Simulation summary

Sr2Ir3Au [R-3m] was studied in SG4, where its conventional cell volume (hexagonal axes, Z = 3) equals 345.9 Å³ and its volume per atom equals 19.21 Å³.

zinc platinum arsenide (ZnPtAs2) [R3m] was studied in GGA-PBE, where its volume of the unit cell (hexagonal axes) equals 271.6 Å³ and its number of formula units Z equals 3.

Within rev-vdW-DF2, niobium selenide (Nb3Se2) [I4/mmm] is found to have a volume of the unit cell of 193.4 Å³, a number of formula units Z of 2 and a volume per atom of 19.34 Å³.

Within GGA-PBEsol, calcium lead tin oxide (CaPbSn2O6) [Fm-3m] is found to have a unit cell volume of 531.7 Å³ and a number of formula units Z of 4.

Within GGA-PBE, cubic titanium trialuminide is found to have a unit-cell volume (4 atoms) of 62.99 Å³.

Within PET-OMAD-S (machine-learned potential), strontium calcium molybdenum oxide (Sr2CaMoO6) [Fm-3m] is found to have a conventional cell volume of 554.4 Å³ and a number of formula units Z of 4.

Sc2UO5F2 [P4/mmm] was studied in r2SCAN meta-GGA, where its unit cell volume equals 158.5 Å³, its number of formula units Z equals 1 and its volume per atom equals 15.85 Å³.

NaLiSbNbO6 [R3] was studied in r2SCAN meta-GGA, where its volume of the conventional unit cell (hexagonal axes, 30 atoms) equals 333.8 Å³.

Within r2SCAN meta-GGA, MnFeIr6Al4 [C2/m] is found to have a cell volume (Z = 2) of 325.2 Å³ and a volume per atom of 13.55 Å³.

Ca2SeCl2 [R-3m] was studied in r2SCAN+rVV10, where its unit cell volume (hexagonal axes) equals 403.4 Å³ and its number of atoms in the cell equals 15.

antiperovskite Er3InC was studied in GGA-PBEsol (remark: not the ground state), where its unit cell volume (Z = 1) equals 113.0 Å³ and its volume per atom equals 22.60 Å³.

SiSn [P63/mmc] was studied in GFN1-xTB (tight binding), where its unit-cell volume equals 76.01 Å³ and its number of formula units Z equals 2.